r²SCAN run on Li₃Pd₃Be₂ (P6̄2m, No. 189) finished: conventional cell volume = 100.0 Å³, number of formula units Z = 1
PET-OMat-S (machine-learned potential) run on BaSrAu₂ (P4/mmm, No. 123) finished: conventional cell volume (4 atoms) = 122.7 Å³
r²SCAN run on FeAu (P4/mmm) finished: conventional cell volume = 30.10 Å³, number of atoms in the cell = 2
PBEsol run on Ge₂Si (Imm2, No. 44) finished: conventional cell volume = 261.0 Å³, number of formula units Z = 4, volume per atom = 21.75 Å³
r²SCAN run on InSb (indium monoantimonide) (C2/m, No. 12) finished: conventional cell volume (4 atoms) = 108.6 Å³
r2SCAN+SOC run on Co₂TiSi₂ (I4/mmm, No. 139) finished: conventional cell volume (Z = 2) = 125.6 Å³, volume per atom = 12.56 Å³
HSE06 run on GePb₂C₂Sn (P3m1, No. 156) finished: conventional cell volume = 130.9 Å³, number of atoms in the cell = 6, volume per atom = 21.82 Å³
revPBE+D3(BJ) run on BiSb3STe5 (Cm) finished: conventional cell volume = 591.4 Å³, number of formula units Z = 2
r²SCAN run on Mn₃B₄ (Immm, No. 71) finished: conventional cell volume (Z = 2) = 113.8 Å³
PBEsol run on SrB₆ (strontium boride) (Pm3̄m, No. 221) finished: conventional cell volume = 72.65 Å³, number of formula units Z = 1
MACE-MPA-0 (machine-learned potential) run on WN (tungsten mononitride) (P6₃mc, No. 186) (remark: doubtful) finished: conventional cell volume = 159.1 Å³, number of formula units Z = 8
PET-OMat-S (machine-learned potential) run on CrRu₅ (P6̄2m, No. 189) finished: conventional cell volume (Z = 1) = 80.75 Å³
HSE06 run on CrFe₂Ir₉ (P3̄m1, No. 164) finished: conventional cell volume = 165.5 Å³, number of formula units Z = 1
PBEsol run on Rb₂FeRuO₆ (R3m, No. 160) finished: conventional cell volume (hexagonal axes) = 429.8 Å³, number of formula units Z = 3, volume per atom = 14.33 Å³
PET-OMat-S (machine-learned potential) run on CsCuSnN2 (P-4m2) finished: conventional cell volume (Z = 1) = 105.7 Å³
PET-OMat-S (machine-learned potential) run on YRuIrSi₂ (I4̄m2, No. 119) finished: conventional cell volume (Z = 2) = 166.6 Å³, volume per atom = 16.66 Å³